Calculated properties

We ran r2SCAN meta-GGA on Ti3MnB4 (Pm, No. 6) (spin polarization neglected) and found that its shear modulus is 204 GPa and its Young's modulus is 475 GPa.

When Ni13Ir3 (Amm2, No. 38) is calculated with r²SCAN+SOC, the spin magnetisation is 0.77 T.

We ran r²SCAN shifted to the HSE06 gap on Na2SnGe2O6(OH)2 (P-1, No. 2) and found that its refractive index at 589 nm (at 31° from a) is 1.67, its refractive index at 589 nm (at 51° from c) is 1.69 and its refractive index at 589 nm (at 34° from b) is 1.70.

We ran the Boltzmann equation for a metal (r²SCAN, scaled by Ziman's formula, with PBEsol's spin-orbit correction) on La3SbO (Pm-3m) and found that its phonon-limited resistivity at 77 K by Ziman's formula is 11.70 μΩ cm.

We ran r2SCAN meta-GGA on LaMnCuC (P4/nmm, No. 129) and found that its states at the Fermi level per eV per atom of its element (La 5d) is 0.51, its states at the Fermi level per eV per atom of its element (La 4f) is 0.051, its states at the Fermi level per eV per atom of its element (Mn 3d) is 0.36, its states at the Fermi level per eV per atom of its element (Cu 3d) is 0.028 and its states at the Fermi level per eV per atom of its element (C 2p) is 0.098.

When S_F in LiTiF5 (C2/c, No. 15) (4e (0, 0.93, 0.25)) is calculated with r²SCAN with HSE06 band edges (remark: further charges may be stable), the emission width at 300 K (hole capture at charge -1) is 0.79 eV.

We ran r2SCAN meta-GGA on TaPd6Ga (P4/mmm, No. 123) and found that its colour CIELAB (L*) is 83, its colour CIELAB (a*) is -2, its colour CIELAB (b*) is -1 and its colour CIELAB (C*) is 3.

We ran WC on the (110) surface plane of ScVFe2 (P4/mmm, No. 123) (d_slab = 4.1 Å) (remark: doubtful) and found that its density of states within about 0.2 eV of the Fermi level is 0.899 states/eV per atom, its spin polarisation near the Fermi level is -18.18 % and its largest spin moment on one atom is 1.763 μB.

We ran PET-OMat-S (machine-learned potential) on MoCu2Al (P4/mmm, No. 123) and found that its shear modulus (Hill average) is 73.05 GPa, its Young's modulus (Hill average) is 190.8 GPa, its elastic constant C11 is 240.5 GPa, its elastic constant C12 is 121.6 GPa, its elastic constant C13 is 144.1 GPa and its elastic constant C33 is 183.8 GPa.

We ran r²SCAN+U on NaAl2WO6 (C2/c, No. 15) and found that its electron density of states mass is 9.6 m_e, its effective density of conduction states at 300 K is 7.5e+20 per cm³, its distance to the next conduction band of its spin is 0.01 eV, its hole mass is 20 m_e, its hole density of states mass is 11 m_e and its effective density of valence states at 300 K is 9.7e+20 per cm³.

We ran r²SCAN+U+rVV10 on TlPbMnCl6 (P1) and found that its Curie temperature is 7.5 K, its mean field temperature is 13 K, its Curie Weiss temperature is 13 K, its magnon bandwidth is 3.9 meV, its spin wave stiffness is 6.4 meV Å² and its exchange stiffness is 0.04 pJ/m.

We ran r2SCAN meta-GGA on Rb2KAlH6 (Fm-3m, No. 225) and found that its formation energy is -0.32 eV/atom.

We ran HSE06 hybrid DFT on Zr2CoSi3 (P63/mmc) and found that its volume is 14.3 Å³/atom.

We ran r2SCAN meta-GGA on Zr4AgAuC2 (Amm2, No. 38) and found that its unscreened plasma energy of free electrons is 3.10 eV, its least unscreened plasma energy over polarisations is 2.67 eV, its lowest plasmon is 15.34 eV, its sunlight absorbed by an opaque piece is 48 %, its daylight through a 10 nm film is 31 % and its width of hyperbolic range is 0.00 eV.

When V_N^{0} in AlTi4N3 MAX phase (under N-rich growth conditions, 2a site at x = 0, y = 0, z = 0) is calculated with r2SCAN meta-GGA, the unrelaxed formation energy is 3.69 eV and the change of net moment is 0.0 μB.

We ran r2SCAN meta-GGA on AlNbO4 (Cmmm, No. 65) (+3% [100] uniaxial strain, lateral dimensions fixed) and found that its energy relative to the unstrained cell is 16.34 meV/atom and its uniaxial stress, positive in tension is 16.90 GPa.